Simulation summary

* BaMoF7 (P21/c): r2SCAN+U energy above the convex hull 81 meV per atom, density ρ 4.42 g/cm^3
* PdPtS2 (Pmmm): DFT-r2SCAN energy above the convex hull 3 meV per atom, cohesive energy of the solid 4.43 eV/atom, density ρ 8.08 g/cm^3, energy of formation including the spin-orbit interaction -0.490 eV/atom
* Cs4Rb3KH8 (R-3m): r2SCAN+rVV10 energy above the convex hull 12 meV per atom, cohesive energy of the solid 1.86 eV/atom, density ρ 3.09 g/cm^3
* TlAlCr2O8 (C2/m): DFT-r2SCAN energy above the convex hull 0.0 meV per atom, cohesive energy of the solid 5.00 eV/atom, density ρ 4.29 g/cm^3, energy of formation including the spin-orbit interaction -2.030 eV/atom
* Nb3SCl7 (P3m1): r2SCAN+rVV10 energy above the convex hull 0.0 meV per atom, cohesive energy of the solid 4.62 eV/atom, density ρ 3.82 g/cm^3
* SrMgB2O5 (P21/c): DFT-r2SCAN energy above the convex hull 0.0 meV per atom, cohesive energy of the solid 6.29 eV/atom, density ρ 3.50 g/cm^3 [lab value: density = 3.499 g/cm³ (calculated from X-ray cell, X-ray diffraction)]
* PtSnO4 (I41md): DFT-r2SCAN energy above the convex hull 18 meV per atom, cohesive energy of the solid 4.61 eV/atom, density ρ 9.10 g/cm^3, energy of formation including the spin-orbit interaction -1.242 eV/atom
* Rb4U3NbO12 (Im-3m): r2SCAN+U energy above the convex hull 27 meV per atom, density ρ 7.18 g/cm^3